DFT results

[r²SCAN+rVV10] RbPrS2 [R-3m], at 300 K: heat-carrier mean free path (median) = 24 nm, v_median of heat-carrying phonons = 2.1 km/s, τ_median of heat-conducting phonons = 11 ps
[r²SCAN] ScK₂Si₄O₁₀F [I4/m, tetragonal], evaluated at temperature T = 300 K: phonon frequency at which cumulative κ_lat reaches 90% of the total = 429 cm-1
[r²SCAN] Pt₂MoGe₂Si [Pmc2₁, orthorhombic]: Mo 4d contribution to N(EF) in states per eV per Mo atom = 0.48, Pt 5d contribution to N(EF) in states per eV per Pt atom = 0.13, Ge 4s contribution to N(EF) in states per eV per Ge atom = 0.026, Ge 4p contribution to N(EF) in states per eV per Ge atom = 0.11, Si 3p contribution to N(EF) in states per eV per Si atom = 0.099
[r²SCAN+rVV10] RhPd₂Te₆ [P3̄1m, trigonal]: minimum rhodium–tellurium bond distance d_min = 2.65 Å, minimum palladium–tellurium bond distance d_min = 2.71 Å
[r²SCAN] BaYB12 [P4/mmm]: electric field gradient Vzz at Ba = 0.20 ×10²¹ V/m², EFG asymmetry parameter η at the Ba site = 0.00, absolute value of the nuclear quadrupole coupling constant of barium = 1.13 MHz, highest nuclear quadrupole resonance frequency of barium = 0.564 MHz, electric field gradient Vzz at Y = -0.43 ×10²¹ V/m², EFG asymmetry parameter η at the Y site = 0.00
[r²SCAN] YBO₃ [Cmcm, orthorhombic], evaluated at temperature T = 300 K: cubic force at classical thermal amplitudes (% of harmonic) = 11, 4ph percentage of the scattering rate of heat-carrying modes = 4, percentage contribution of tunneling to thermal conductivity = 5
[HSE06+SOC] Ba5Zn2(BO3)4F2 [C2/c], electrons: Seebeck coefficient at 900 K and a carrier concentration of 1e+18 cm⁻³ = -557 uV/K, Seebeck coefficient at 900 K and a carrier concentration of 1e+19 cm⁻³ = -360 uV/K, Seebeck coefficient at 900 K and a carrier concentration of 1e+20 cm⁻³ = -171 uV/K
[r²SCAN] Al₂ZnHf₆ [P6̄2m, hexagonal]: interband imaginary permittivity ε″ at 0.5 eV = 36, interband imaginary permittivity ε″ at 0.75 eV = 21, interband imaginary permittivity ε″ at 1 eV = 19, interband imaginary permittivity ε″ at 1.25 eV = 20, interband imaginary permittivity ε″ at 1.5 eV = 21, interband imaginary permittivity ε″ at 2 eV = 23